Simulation summary

## tetragonal Cu3Zr4 (space group I4/mmm)
DFT-r2SCAN results
phonon-limited resistivity at room temperature along the most conductive direction (r2SCAN, with any spin-orbit correction): 34.54 μΩ cm

## orthorhombic Be5Ti4Si3 (space group Pmn2_1)
DFT-r2SCAN results
phonon-limited resistivity at room temperature along the most conductive direction (r2SCAN, with any spin-orbit correction): 15.82 μΩ cm

## cubic ZnRh (space group Pm-3m), spin-orbit: if heavy
DFT-r2SCAN results
phonon-limited resistivity at room temperature along the most conductive direction (r2SCAN, with any spin-orbit correction): 4.70 μΩ cm
maximum-to-minimum directional resistivity ratio from r2SCAN with any spin-orbit coupling correction: 1.00
phonon-limited resistivity at 77 K from the Ziman formula (r2SCAN, including any spin-orbit correction): 0.84 μΩ cm
(1/ρ)(dρ/dT) of the phonon-limited resistivity at room temperature in r2SCAN with any SOC correction: 0.354 % per K
Drude relaxation time at room temperature (r2SCAN, with any spin-orbit correction): 19.6 fs
plasma frequency (r2SCAN, with any SOC correction): 7.30 eV